| crystal | space group | system | theory | remark | result |
|---|---|---|---|---|---|
| OsYCa2O6 | P2_1/c, no. 14 | - | r²SCAN | - | energy above hull 4 meV/atom; cohesive energy 6.09 eV/atom; density 5.89 g/cm³; formation energy with spin-orbit coupling -2.750 eV/atom |
| Tl3TaSe4 | I-43m | on the lattice of Tl3TaS4 | DD-RSH-CAM | - | calculated band gap 2.34 eV |
| Sc4AsSeS2 | P2/m, no. 10 | - | r²SCAN | - | wavelength (dip in reflectance) 550 nm; reflectance (dip in reflectance) 20 % |
| Rb8H3Cl4F | R-3m | - | r2SCAN + SOC | - | valence spin splitting 0.00 meV; valence spin splitting coefficient α 0.00 eV Å; conduction spin splitting 0.00 meV; conduction spin splitting coefficient α 0.00 eV Å |
| Ir2Gd5 | C2/c, no. 15 | - | r²SCAN | - | shear modulus 23.6 GPa; Young's modulus 63.1 GPa; Poisson ratio 0.34; density 10.3 g/cm³; hydrostatic bulk modulus 63.8 GPa; universal anisotropy index 0.46 |
| C4H3FeO4P | Cc | - | PBEsol | doubtful | electron effective mass 3.41 m_e |
| GaCaGe | Pnma, no. 62 | - | r²SCAN | - | formation energy -0.54 eV/atom |
| Ag3PSe4 | Pmn2_1, no. 31 | electron carriers | r2SCAN + SOC | The undoped crystal's own electrons and holes change the coefficient by 10 μV/K or more up to 10¹⁸ per cm³ at 900 K, and the second set's often at heavier doping and lower temperature too. Those values hang on the gap, and on giving electrons and holes the same relaxation time. r2SCAN usually makes a gap too narrow. HSE06 gives these bands a gap of 1.40 eV | highest power factor over relaxation time (300 K) 3.8 ×10¹⁰ W/(m K² s); highest power factor over relaxation time (600 K) 12 ×10¹⁰ W/(m K² s); highest power factor over relaxation time (900 K) 19 ×10¹⁰ W/(m K² s) |